## a-Hf23.9Ta5.8Ge2.6O67.6
r2SCAN+rVV10 results
remark: a learned potential made the glass
Cahill-Pohl minimum thermal conductivity at 300 K: 0.88 W/(m K)
Cahill-Pohl minimum thermal conductivity at high temperature: 0.96 W/(m K)
longitudinal speed of sound: 4.59 km/s
transverse speed of sound: 2.41 km/s

## a-Si23.2Mg18.2O46.2N12.3
r2SCAN+rVV10 results
remark: a learned potential made the glass
Cahill-Pohl minimum thermal conductivity at 300 K: 1.3 W/(m K)
Cahill-Pohl minimum thermal conductivity at high temperature: 1.7 W/(m K)
longitudinal speed of sound: 7.34 km/s
transverse speed of sound: 4.09 km/s

## amorphous Ge38As19Se43
r2SCAN+rVV10 results
remark: a learned potential made the glass; its conductivities tend to be high
Cahill-Pohl minimum thermal conductivity at 300 K: 0.36 W/(m K)
Cahill-Pohl minimum thermal conductivity at high temperature: 0.37 W/(m K)
longitudinal speed of sound: 2.81 km/s
transverse speed of sound: 1.57 km/s

## a-Zn29.2Ge6.2W5.8O58.8
r2SCAN+rVV10 results
remark: a learned potential made the glass
Cahill-Pohl minimum thermal conductivity at 300 K: 0.86 W/(m K)
Cahill-Pohl minimum thermal conductivity at high temperature: 0.95 W/(m K)
longitudinal speed of sound: 4.56 km/s
transverse speed of sound: 2.31 km/s

## a-Al30.5Sr11.9O57.6
r2SCAN+rVV10 results
remark: a learned potential made the glass
Cahill-Pohl minimum thermal conductivity at 300 K: 1.1 W/(m K)
Cahill-Pohl minimum thermal conductivity at high temperature: 1.2 W/(m K)
longitudinal speed of sound: 6.01 km/s
transverse speed of sound: 3.27 km/s

## amorphous silicon-tellurium-selenium (25 at.% Si, 15 at.% Te and 60 at.% Se)
r2SCAN+rVV10 results
remark: a learned potential made the glass; its conductivities tend to be high
Cahill-Pohl minimum thermal conductivity at 300 K: 0.24 W/(m K)
Cahill-Pohl minimum thermal conductivity at high temperature: 0.24 W/(m K)
longitudinal speed of sound: 2.10 km/s
transverse speed of sound: 1.12 km/s

## a-Hf17.9Ta8.3La7O66.9
r2SCAN+rVV10 results
remark: a learned potential made the glass
Cahill-Pohl minimum thermal conductivity at 300 K: 0.82 W/(m K)
Cahill-Pohl minimum thermal conductivity at high temperature: 0.89 W/(m K)
longitudinal speed of sound: 4.45 km/s
transverse speed of sound: 2.28 km/s

## a-Hf32.7Si5.8O30.8N30.8
r2SCAN+rVV10 results
remark: a learned potential made the glass
Cahill-Pohl minimum thermal conductivity at 300 K: 0.94 W/(m K)
Cahill-Pohl minimum thermal conductivity at high temperature: 1.0 W/(m K)
longitudinal speed of sound: 4.99 km/s
transverse speed of sound: 2.58 km/s

## a-Ta24Ti5.3O70.7
r2SCAN+rVV10 results
remark: a learned potential made the glass
Cahill-Pohl minimum thermal conductivity at 300 K: 0.76 W/(m K)
Cahill-Pohl minimum thermal conductivity at high temperature: 0.82 W/(m K)
longitudinal speed of sound: 3.96 km/s
transverse speed of sound: 2.24 km/s

## a-Ta16Ti8.4Nb3.3Si2.4O69.9
r2SCAN+rVV10 results
remark: a learned potential made the glass
Cahill-Pohl minimum thermal conductivity at 300 K: 0.85 W/(m K)
Cahill-Pohl minimum thermal conductivity at high temperature: 0.93 W/(m K)
longitudinal speed of sound: 4.45 km/s
transverse speed of sound: 2.46 km/s

## amorphous gallium-germanium-selenium (26 at.% Ga, 40 at.% Ge and 34 at.% Se)
r2SCAN+rVV10 results
remark: a learned potential made the glass; its conductivities tend to be high
Cahill-Pohl minimum thermal conductivity at 300 K: 0.51 W/(m K)
Cahill-Pohl minimum thermal conductivity at high temperature: 0.53 W/(m K)
longitudinal speed of sound: 3.76 km/s
transverse speed of sound: 2.16 km/s

## amorphous B46Si40C14 at 2.492 g/cm³
r2SCAN+rVV10 results
remark: a learned potential made the glass
Cahill-Pohl minimum thermal conductivity at 300 K: 1.5 W/(m K)
Cahill-Pohl minimum thermal conductivity at high temperature: 2.2 W/(m K)
longitudinal speed of sound: 9.54 km/s
transverse speed of sound: 5.59 km/s

## a-Sn25.6W4.2Ga2.6O67.6
r2SCAN+rVV10 results
remark: a learned potential made the glass
Cahill-Pohl minimum thermal conductivity at 300 K: 0.88 W/(m K)
Cahill-Pohl minimum thermal conductivity at high temperature: 0.98 W/(m K)
longitudinal speed of sound: 4.77 km/s
transverse speed of sound: 2.51 km/s

## a-Al27.6Y12.4O60
r2SCAN+rVV10 results
remark: a learned potential made the glass
Cahill-Pohl minimum thermal conductivity at 300 K: 1.2 W/(m K)
Cahill-Pohl minimum thermal conductivity at high temperature: 1.4 W/(m K)
longitudinal speed of sound: 6.47 km/s
transverse speed of sound: 3.44 km/s

## a-Ta11.6La11.3Hf10.3O66.7
r2SCAN+rVV10 results
remark: a learned potential made the glass
Cahill-Pohl minimum thermal conductivity at 300 K: 0.77 W/(m K)
Cahill-Pohl minimum thermal conductivity at high temperature: 0.83 W/(m K)
longitudinal speed of sound: 4.36 km/s
transverse speed of sound: 2.19 km/s

## a-Si17.9Al14.3Ge3.6O64.3
r2SCAN+rVV10 results
remark: a learned potential made the glass
Cahill-Pohl minimum thermal conductivity at 300 K: 1.1 W/(m K)
Cahill-Pohl minimum thermal conductivity at high temperature: 1.3 W/(m K)
longitudinal speed of sound: 6.19 km/s
transverse speed of sound: 3.58 km/s

## a-Ga27.2Zn16O56.8
r2SCAN+rVV10 results
remark: a learned potential made the glass
Cahill-Pohl minimum thermal conductivity at 300 K: 0.99 W/(m K)
Cahill-Pohl minimum thermal conductivity at high temperature: 1.1 W/(m K)
longitudinal speed of sound: 5.23 km/s
transverse speed of sound: 2.71 km/s

## a-Zn27.1Sn15.3O57.6
r2SCAN+rVV10 results
remark: a learned potential made the glass
Cahill-Pohl minimum thermal conductivity at 300 K: 0.95 W/(m K)
Cahill-Pohl minimum thermal conductivity at high temperature: 1.1 W/(m K)
longitudinal speed of sound: 5.05 km/s
transverse speed of sound: 2.56 km/s